DFT results

With HSE, we obtain for γ-cesium lead iodide in Pnma a unit cell volume (Z = 4) of 987.8 Å³.
With GGA-PBEsol, we obtain for TaCu2Zn3 in P4/mmm a cell volume V of 80.08 Å³ and a number of atoms in the cell of 6.